Calculated properties

Sr$_{6}$Ga$_{5}$ (space group Immm) was studied in r2SCAN, where its energy above the hull (EAH) equals 110 meV per atom, its cohesive energy E$_{c}$ equals 2.63 eV per atom, its DOS at E$_{F}$ equals 0.41 per eV per atom, its γ$_{bare}$ equals 10.8 mJ/(mol K²) and its density equals 4.12 g/cc.
Within r2SCAN, Pd$_{8}$CuGe$_{2}$ (space group Immm) is found to have an energy above the hull (EAH) of 27 meV per atom, a cohesive energy E$_{c}$ of 4.36 eV per atom, a DOS at E$_{F}$ of 0.39 per eV per atom, a γ$_{bare}$ of 10.2 mJ/(mol K²) and a density of 10.8 g/cc.
La3Ag2Al9 (space group Immm) was studied in r2SCAN, where its energy above the hull (EAH) equals 54 meV per atom, its cohesive energy E$_{c}$ equals 3.98 eV per atom, its DOS at E$_{F}$ equals 0.41 per eV per atom, its γ$_{bare}$ equals 13.4 mJ/(mol K²) and its density equals 4.92 g/cc.
Within r2SCAN, K$_{3}$Na$_{2}$AlF$_{9}$ (space group P$\bar{3}$m1) is found to have an energy above the hull (EAH) of 44 meV per atom, a cohesive energy E$_{c}$ of 4.16 eV per atom, a DOS at E$_{F}$ of 0.24 per eV per atom, a γ$_{bare}$ of 8.5 mJ/(mol K²) and a density of 2.87 g/cc.
FrHgAmSe$_{3}$ (space group Cmcm) was studied in r2SCAN+rVV10, where its energy above the hull (EAH) equals 0.0 meV per atom, its DOS at E$_{F}$ equals 0.41 per eV per atom, its γ$_{bare}$ equals 5.82 mJ/(mol K²), its density equals 7.72 g/cc and its formation energy with SOC equals -1.302 eV per atom.
Ti$_{2}$Nb$_{4}$C$_{3}$S$_{3}$ (space group C2/c) was studied in r2SCAN, where its energy above the hull (EAH) equals 0.0 meV per atom, its cohesive energy E$_{c}$ equals 6.70 eV per atom, its DOS at E$_{F}$ equals 0.30 per eV per atom, its γ$_{bare}$ equals 8.6 mJ/(mol K²) and its density equals 6.20 g/cc.
Within r2SCAN, Ti$_{8}$NiZn$_{3}$ (space group P4/mmm) is found to have an energy above the hull (EAH) of 1 meV per atom, a cohesive energy E$_{c}$ of 4.09 eV per atom, a DOS at E$_{F}$ of 0.84 per eV per atom, a γ$_{bare}$ of 23.9 mJ/(mol K²) and a density of 5.63 g/cc.
Within r2SCAN, Sc$_{2}$MgRh$_{2}$ (space group Immm) is found to have an energy above the hull (EAH) of 119 meV per atom, a cohesive energy E$_{c}$ of 4.87 eV per atom, a DOS at E$_{F}$ of 0.56 per eV per atom, a γ$_{bare}$ of 6.60 mJ/(mol K²) and a density of 5.87 g/cc.
Within r2SCAN, Y$_{6}$NiPd (space group Pmc2$_{1}$) is found to have an energy above the hull (EAH) of 0.0 meV per atom, a cohesive energy E$_{c}$ of 4.53 eV per atom, a DOS at E$_{F}$ of 0.82 per eV per atom, a γ$_{bare}$ of 15.52 mJ/(mol K²) and a density of 5.28 g/cc.
Eu$_{2}$CdP$_{2}$ (space group Cmc2$_{1}$) was studied in r2SCAN+rVV10, where its energy above the hull (EAH) equals 0.0 meV per atom, its cohesive energy E$_{c}$ equals 3.78 eV per atom, its DOS at E$_{F}$ equals 0.12 per eV per atom, its γ$_{bare}$ equals 1.40 mJ/(mol K²) and its density equals 6.40 g/cc.
La$_{2}$PbSb (space group Cmcm) was studied in r2SCAN+rVV10, where its energy above the hull (EAH) equals 3 meV per atom, its cohesive energy E$_{c}$ equals 4.74 eV per atom, its DOS at E$_{F}$ equals 0.52 per eV per atom, its γ$_{bare}$ equals 4.96 mJ/(mol K²), its density equals 7.38 g/cc and its formation energy with SOC equals -1.175 eV per atom.
Within r2SCAN+rVV10, Y2C electride (space group R-3m) is found to have an energy above the hull (EAH) of 0.0 meV per atom, a cohesive energy E$_{c}$ of 5.89 eV per atom, a DOS at E$_{F}$ of 0.41 per eV per atom, a γ$_{bare}$ of 2.91 mJ/(mol K²) and a density of 4.58 g/cc.
Zr$_{2}$Ru$_{5}$AlB$_{2}$ (space group P4/mbm) was studied in r2SCAN, where its energy above the hull (EAH) equals 0.0 meV per atom, its cohesive energy E$_{c}$ equals 6.61 eV per atom, its DOS at E$_{F}$ equals 0.54 per eV per atom, its γ$_{bare}$ equals 12.8 mJ/(mol K²) and its density equals 9.19 g/cc.
Within r2SCAN, BaMgAu2 (space group R-3m) is found to have an energy above the hull (EAH) of 18 meV per atom, a cohesive energy E$_{c}$ of 3.36 eV per atom, a DOS at E$_{F}$ of 0.50 per eV per atom, a γ$_{bare}$ of 4.68 mJ/(mol K²), a density of 8.55 g/cc and a formation energy with SOC of -0.713 eV per atom.
NbPd$_{5}$Al$_{4}$ (space group P4/mmm) was studied in r2SCAN, where its energy above the hull (EAH) equals 40 meV per atom, its cohesive energy E$_{c}$ equals 4.90 eV per atom, its DOS at E$_{F}$ equals 0.43 per eV per atom, its γ$_{bare}$ equals 10.1 mJ/(mol K²) and its density equals 8.35 g/cc.
Na$_{2}$ThPuTe$_{4}$ (space group P2/m) was studied in r2SCAN+rVV10, where its energy above the hull (EAH) equals 18 meV per atom, its cohesive energy E$_{c}$ equals 4.15 eV per atom, its DOS at E$_{F}$ equals 0.47 per eV per atom, its γ$_{bare}$ equals 8.80 mJ/(mol K²), its density equals 6.57 g/cc and its formation energy with SOC equals -1.333 eV per atom.